DFT results

Compound	Space group	Functional	Result
monoclinic Ra₅O(O₂)F₆	Cm, monoclinic	r2SCAN+rVV10	unit cell volume 579.6 Å³; number of formula units Z 2; volume per atom 20.70 Å³
hexagonal FrInTe₂	P6₃/mmc, hexagonal	HSE06	unit cell volume 307.7 Å³; number of formula units Z 2
trigonal TaSnS₂Se₂	P3m1, trigonal	rVV10	unit cell volume 138.2 Å³; number of formula units Z 1
trigonal Cu₂Pt₃	P3̄m1, trigonal	r²SCAN	unit cell volume 74.60 Å³; number of atoms in the cell 5